Calculated properties

Crystal, Space group, Case, Functional, Remark, Result
KHSe, P21/m, -, PBE0, doubtful: it relaxed to a cell whose proportions differ from the given one's by over 8%, calculated E_g 4.4 eV
Ac₄SiS₃, No. 139, -, r2SCAN+rVV10, -, DOS at the Fermi level 0.37 per eV per atom
MnTa2Se4, C2/m, -, DFT-HSE06, -, calculated E_g 0.0 eV
AlCuMn₂, No. 99, -, DFT-r2SCAN, -, volume 13 Å³ per atom
Pb2ZrTiO6, R3m, interstitial Co, DD-RSH-CAM, further charges may be stable, "zero-phonon line (ZPL) for electron capture at q = +3 2.69 eV; Franck–Condon relaxation energy on electron trapping by the +3 charge state 0.86 eV; mean phonon energy of the q → q − 1 electron-capture transition with q = +3 69 meV; Huang–Rhys factor (lower bound) for electron capture in the +3 charge state 12.5; classical NMP barrier (e⁻ capture, initial charge state +3) 0.97 eV; luminescence peak if a centre of charge +3 captures an electron radiatively 1.83 eV"
Mg5TeSe4, Immm, -, GW (G0W0@r2SCAN), -, "calculated direct gap E_g,dir 2.092 eV"
ZrAsO4, Cm, at 600 K, DFT-r2SCAN, -, lattice thermal conductivity along the a axis 2.5 W m-1 K-1; lattice thermal conductivity along the b axis 3.1 W m-1 K-1; lattice thermal conductivity along [001] 1.7 W m-1 K-1
GaCu₂YGe, No. 129, -, DFT-r2SCAN, -, unscreened Drude plasma energy 5.49 eV; lowest of the three principal unscreened plasma energies 5.20 eV; lowest bulk plasmon energy 14.90 eV; opaque-surface solar absorptance α_sol 40 %; T_vis of a 10 nm film 32 %; width of the hyperbolic frequency range 0.00 eV
CoLa₂CaO₆, No. 148, -, DFT-PBEsol, -, density of states N(E) averaged over approximately E_F ± 0.2 eV 0.602 states/eV per atom; spin polarization near the Fermi level -99.97 %; G_Hill 46.75 GPa; E_VRH 126.2 GPa; C11 225.0 GPa; C12 99.68 GPa
melt-quenched amorphous TeO₂, -, "Cuᵢ, site-averaged", DFT-r2SCAN, the same calculation in HSE06 failed its lab check; a learned potential made the glass, (3+/2+) CTL above the VBM 0.49 eV; (2+/+) CTL above the VBM 1.08 eV; (+/0) CTL above the VBM 2.29 eV; (0/-) CTL above the VBM 1.56 eV; (3+/+) CTL above the VBM 0.78 eV; (+/-) CTL above the VBM 1.92 eV
RuTh₂Se, No. 166, -, r2SCAN+rVV10, -, ⟨V_Bader⟩(Th) 23.7 Å^3; ⟨V_Bader⟩(Ru) 27.0 Å^3; ⟨V_Bader⟩(Se) 30.9 Å^3
ThCu₂K₂S₄, No. 12, -, r2SCAN + spin-orbit coupling, "The undoped crystal's own electrons and holes change the coefficient by 10 μV/K or more up to 10¹⁸ per cm³ at 900 K, and the second set's often at heavier doping and lower temperature too. Those values hang on the gap, and on giving electrons and holes the same relaxation time. r2SCAN usually makes a gap too narrow. HSE06 gives these bands a gap of 1.95 eV", electrical conductivity per relaxation time σ/τ of the undoped material in its most conductive direction at 600 K 8.2e-05 ×10¹⁸ per Ω m s; electrical conductivity per relaxation time σ/τ of the undoped material in its most conductive direction at 900 K 0.0081 ×10¹⁸ per Ω m s; undoped electrical conductivity over relaxation time along the second principal axis at 600 K 3.6e-05 ×10¹⁸ per Ω m s; undoped electrical conductivity over relaxation time along the second principal axis at 900 K 0.0035 ×10¹⁸ per Ω m s; undoped conductivity-to-relaxation-time ratio in the third most conductive principal direction at 600 K 4e-06 ×10¹⁸ per Ω m s; undoped conductivity-to-relaxation-time ratio in the third most conductive principal direction at 900 K 0.00029 ×10¹⁸ per Ω m s
CdₓZn₁₋ₓS (x = 0.75), No. 186, randomly substituted solid solution, DFT-HSE06, -, calculated energy gap including spin-orbit interaction 2.42 eV; calculated band gap bowing parameter 0.61 eV
vanadomalayaite (VCaSiO₅), -, -, DFT-HSE06, -, largest unsigned sphere-projected magnetic moment among vanadium sites 0.78 μB
WSe₂ (tungsten(IV) selenide), No. 186, free holes, r2SCAN + spin-orbit coupling, "The undoped crystal's own electrons and holes change the coefficient by 10 μV/K or more up to 10¹⁸ per cm³ at 900 K, and the second set's often at heavier doping and lower temperature too. Those values hang on the gap, and on giving electrons and holes the same relaxation time. r2SCAN usually makes a gap too narrow. HSE06 gives these bands a gap of 1.46 eV", "S (900 K, doping 1e+18 cm⁻³) 612 uV/K; S (900 K, doping 1e+19 cm⁻³) 466 uV/K; S (900 K, doping 1e+20 cm⁻³) 274 uV/K; S (900 K, doping 1e+21 cm⁻³) 107 uV/K"
CdCl2-type cadmium dibromide, -, -, r2SCAN+rVV10, -, in-plane (ab) electron effective mass 0.29 m₀; effective electron mass in the c direction 0.31 m₀
AgCuSb₂N₄, No. 82, -, DFT-PBEsol, -, C44 43.22 GPa; Poisson's ratio (Voigt–Reuss–Hill average) 0.390; polycrystalline longitudinal elastic wave velocity v_l 5.029 km/s; S-wave velocity of the polycrystalline material 2.133 km/s; Debye temperature from elastic constants 296.8 K
W(110) coating on N-terminated Ta₂N(1̄21̄1), -, -, r2SCAN+rVV10, -, separation work 4.46 J m-2; work of adhesion (capped at twice the metal surface energy) 4.46 J m-2; contact angle θ 81.9 degrees; metal–substrate distance 1.34 Å
CdCa₂O₃, No. 164, -, DFT-r2SCAN, -, G_Hill 66.29 GPa; E_VRH 169.2 GPa; C11 222.7 GPa; C12 82.23 GPa; C13 79.55 GPa
PtNi₃U₂Si₄, No. 115, -, DFT-r2SCAN, -, formation energy per atom -0.8 eV atom⁻¹
C₂₀H₁₀Cl₂N₂O₂ (dichloroquinacridone), No. 2, -, r2SCAN+rVV10 shifted to the HSE06 gap, -, long-wavelength refractive index 2.09; ion-clamped dielectric constant 4.38; n(589 nm) 2.77; static electronic birefringence 0.866; optical birefringence at 589 nm 2.031; lowest photon energy with direct absorption coefficient α_dir ≥ 1 μm⁻¹ 2.02 eV
MgY₆Si₂S₁₄, No. 143, -, r2SCAN + spin-orbit coupling, -, SOC-induced split-off energy of the valence band 0.10 eV; spin splitting of the valence band 0.00 meV; k-linear spin-splitting coefficient of the valence band 0.07 eV Å; spin-splitting energy ΔE (CB) 0.00 meV
SiSeS, Ima2, -, r2SCAN+rVV10, -, stiffness matrix element C44 10.1 GPa; stiffness matrix element C55 0.5 GPa; stiffness matrix element C66 5.2 GPa
delafossite copper(I) gallium oxide, No. 166, +0.75% axial strain in the [112̄0] direction, DFT-PBEsol, -, average electron effective mass 0.47 m₀